DFT results

Calculations on antisite germanium on the silicon sublattice in tetragonal Be2GeSiP4 in I-4 (under the most favorable growth conditions for the defect) with r2SCAN with HSE06 band edges yield a formation energy for EF in the middle of the band gap of 0.04 eV.

Calculations on rhombohedral NbHPo2 in R3m with r2SCAN+rVV10 yield an E_hull of 0.0 meV per atom, a cohesive energy (E_coh) of 3.84 eV per atom, a crystallographic density Dx of 9.65 g cm⁻³ and a formation energy with SOC of -0.263 eV per atom.

Calculations on monoclinic TiBaGeO5 in C2/c with DFT-r2SCAN yield a cell volume per atom of 13.6 A^3/atom.

With r2SCAN+rVV10, we obtain for the (10-2) face of monoclinic Y2CaSe2S2 in P2/m a surface energy of 0.76 J/m².

With DFT-r2SCAN, we obtain for DyAl3(BO3)4 in R32 a mass-specific isochoric heat capacity at 298 K of 0.606 kJ/(kg K).

With r2SCAN+rVV10, we obtain for Pbcn FeAl3Si2(001) on I4/mmm Ba2PbO4(001) (remark: this method failed a lab check: work of separation) a work of separation of 2.74 J/m².

Calculations on orthorhombic Mg2PO4Cl in Pna2_1 with DFT-r2SCAN yield a C44 of 45.6 GPa, a C55 of 38.2 GPa and a C66 of 26.1 GPa.

Calculations on Ba2MgAl7 in P-4m2 with DFT-r2SCAN yield a R at λ = 450 nm of 62 %, a R at λ = 550 nm of 59 %, a R at λ = 633 nm of 60 % and a R at λ = 650 nm of 60 %.

With DFT-r2SCAN, we obtain for trigonal In3ScO3 in P-31m a calculated lowest direct bandgap of 0.19 eV.

Calculations on triclinic C28H29NO5 in P1 with r2SCAN with spin–orbit coupling yield a valence-band spin-splitting energy of 0.00 meV and a conduction band spin-splitting energy of 0.00 meV.

Calculations on cubic Cu3Na4KCl12 in Im-3 with DFT-r2SCAN yield a η of the EFG at Cu of 0.04, an absolute value of eQV_zz/h at the copper nucleus of 54.8 MHz, a highest Cu NQR frequency of 27.4 MHz, a Vzz(Cl) of 17.2 ×10²¹ V/m², a η of the EFG at Cl of 0.31 and an absolute value of eQV_zz/h at the chlorine nucleus of 33.9 MHz.

With r2SCAN+rVV10, we obtain for Sn0.68Zn0.14Hf0.12Ge0.06Ox glass (remark: a learned potential made the glass) a Cahill–Pohl κ_min at 300 K of 0.96 W/mK, a high-temperature minimum thermal conductivity (Cahill model) of 1.1 W/mK, a longitudinal sound velocity of 5.18 km/s and a transverse elastic wave velocity of 2.65 km/s.

Calculations on tetragonal Pt6Rh2Ta in P4_2/mnm with DFT-r2SCAN yield an unscreened Drude plasma frequency ħω_p of 4.96 eV, a smallest principal Drude plasma energy ħω_p of 4.82 eV, a −ε1/ε2 at 633 nm of 0.32, a percentage of solar radiation absorbed by an opaque slab of 30 %, a T_lum (film thickness 10 nm) of 16 % and a width of the photon-energy range with hyperbolic dispersion of 0.00 eV.

Calculations on hexagonal Zr3C2P in P6_3/mmc with DFT-r2SCAN yield an avg. Im ε_inter for λ from 800 to 2500 nm of 10.

With DFT-r2SCAN, we obtain for the (0001) surface of YCo3B2 in P6/mmm (ending in half a plane of Co over YB2) a direction-averaged surface stress (tensile positive) of 0.2 N/m.

Calculations on InAlN2 in P3m1 with DFT-HSE06 yield a calculated band-gap energy of 2.17 eV. Experimentally, Al0.5In0.5N (alloy, wurtzite, P63mc) has an optical gap of 2.56 eV (film, sputtered on sapphire, degenerate n-type 10^20-10^21 cm-3, Burstein-Moss shifted).

With DFT-r2SCAN, we obtain for tetragonal Os2DySi2 in I4/mmm an avg. Bader vol. (Dy) of 15.5 Å3, an avg. Bader vol. (Os) of 21.6 Å3 and an avg. Bader vol. (Si) of 12.1 Å3.

With r2SCAN+rVV10 with HSE06 band edges, we obtain for trigonal CaZn2As2(0001) on a cubic Ge(111) substrate a valence band discontinuity ΔEv (positive if higher in CaZn2As2) of -0.184 eV and a conduction band discontinuity ΔEc (positive if higher in CaZn2As2) of 0.359 eV.

Calculations on LiCd4Ge5O14(OH) in P-1 with DFT-r2SCAN yield a modulus of rigidity (G) of 35.8 GPa, an elastic modulus of 94.7 GPa, a ν of 0.32, a crystallographic density Dx of 5.32 g cm⁻³, a bulk modulus of 86.6 GPa and an elastic anisotropy index Aᵁ of 0.61.

Calculations on Sn3GeTe4 in R3m with GW (G0W0 from HSE06) yield a calculated band-gap energy of 0.40 eV.

Calculations on tetragonal Co3Fe4B2 in P4/mmm with DFT-r2SCAN yield a ΔHf of -0.12 eV per atom.

With DFT-r2SCAN, we obtain for orthorhombic Ca2BiO6As in Cmc2_1 an index of refraction for a-polarized light of 1.834, a n (E ∥ b) of 1.841 and a refractive index for light polarized along the c axis of 1.965.

With DFT-PBEsol, we obtain for monoclinic Ta2Se3 in P2_1/m ((100) plane strained biaxially by +2.4%, remaining dimensions unchanged) an electronic DOS in a window of about ±0.2 eV centered on the Fermi energy of 0.445 states/eV per atom, an energy relative to the unstrained structure of 14.82 meV per atom and a ⟨σ∥⟩ (tension positive) of 4.733 GPa.

Calculations on monoclinic VCs2Cl4F2 in C2/m with r2SCAN+U+rVV10 shifted to the HSE06 gap yield a n(0) of 1.76, a high-frequency dielectric constant of 3.10, a n at 589 nm of 1.80, a long-wavelength refractive-index anisotropy of 0.100, an optical anisotropy Δn (589 nm) of 0.122 and a constringence of 22.

Calculations on monoclinic VCrLi2O4 in C2/m with DFT-r2SCAN yield a mean-field estimate of the ordering temperature of 383 K, a paramagnetic Curie–Weiss temperature of -300 K and a magnon bandwidth of 192 meV.

With r2SCAN+rVV10, we obtain for monoclinic DyI2Cl in C2/m an effective mass of holes at an angle of 3° to [101] of 0.60 m_e, a hole effective mass along the b axis of 2.0 m_e and an effective mass of holes at an angle of 5° to [10−1] of 2.1 m_e.

With DFT-HSE06, we obtain for CuTi2(PO4)3 in R-3c a calculated band-gap energy of 2.13 eV.

Calculations on rhombohedral SrTlSeBr in R3m with r2SCAN+rVV10 yield a shortest Sr–Se distance of 3.05 Å, a shortest Sr–Br distance of 3.10 Å and a shortest Tl–Se distance of 3.13 Å.

Calculations on a film with its surfaces parallel to the (001) planes of hafnium monosilicide (≈8-Å-thick layer) with DFT-r2SCAN yield an electronic DOS in a window of about ±0.2 eV centered on the Fermi energy of 0.713 states/eV per atom.

Calculations on a vacancy on the gallium sublattice in triclinic GaPSeS3 in P1 (under the most favorable growth conditions for the defect) with r2SCAN with HSE06 band edges (remark: further charges may be stable) yield an E_form at the VBM (q = +3) of 0.63 eV, an E_form at the VBM (q = +2) of 1.01 eV, an E_form at the VBM (q = +1) of 1.16 eV, an E_form at the VBM (q = 0) of 2.18 eV, an E_form at the VBM (q = -1) of 3.15 eV and an E_form at the VBM (q = -2) of 5.17 eV.

With DFT-r2SCAN, we obtain for orthorhombic MgRb2CsF5 in Immm an energy offset between the first and second valence bands of 0.00 eV.

With r2SCAN+rVV10 with HSE06 band edges, we obtain for an oxygen substitutional on fluorine in monoclinic tritin octafluoride in P2_1/c (Wyckoff site 4e at 0.31, 0.04, 0.14, growth conditions giving the lowest defect formation energy) an E_form at the VBM (q = +1) of 0.27 eV, an E_form at the VBM (q = 0) of 1.13 eV and an E_form at the VBM (q = -1) of 3.05 eV.